Calculated properties

At the r2SCAN+rVV10 with independent particles and HSE06's gap level, BaGaGeH [P3m1] shows an independent-particle electronic dielectric constant of 13.91, a polarization anisotropy of the absorption onset of 0.57 eV, a maximum theoretical power conversion efficiency (PCE) of a solar absorber layer 30 nm thick of 15.2 % and a linear absorption coefficient at a wavelength of 589 nm of 23.94 per μm.

According to r2SCAN, PdTiS2 [R-3m] has a density of 4.95 g/cm3, a decomposition energy (negative if stable) of 94 meV atom⁻¹, a cohesive energy per atom of 4.73 eV atom⁻¹ and a total density of states (TDOS) at E_F of 0.49 per eV per atom.

At the r2SCAN level, Hf₂RuPdSn₂ [P4̄m2] shows a density of 10.49 g/cm3, a decomposition energy (negative if stable) of 121 meV atom⁻¹, a cohesive energy per atom of 5.50 eV atom⁻¹ and a total density of states (TDOS) at E_F of 1.01 per eV per atom.

According to HSEsol, ordered AgTe₀.₅SeS₀.₅ [Cmc2₁] has a cell volume per atom of 25.3 Å³ per atom.

At the r2SCAN level, fluorite-type PtAl₂ [Fm3̄m] (+3% (110) biaxial strain) shows an electron-phonon resistivity at 300 K of 7.9 micro-ohm cm.

According to rigid-ion Morse (force field), MgZnO2 [R3m] (+2.25% uniaxial strain along [11-20]) has a ΔE vs. the undeformed cell of 1.491 meV atom⁻¹ and a uniaxial stress (tension positive) of 1.711 GPa.

According to r2SCAN+rVV10, LaNiBH [P4/nmm] (remark: the magnetic order is undecided) has a maximum atomic magnetic moment μ_max of 0.24 Bohr magnetons, a magnetization of 0.06 T, an absolute DOS spin polarization at E_F of 7 % and an E(lowest non-FM order) − E(FM) of 1 meV per magnetic atom.

At the r2SCAN level, TaWMo₂ [P2/m] shows a formation energy of -0.09 eV atom⁻¹.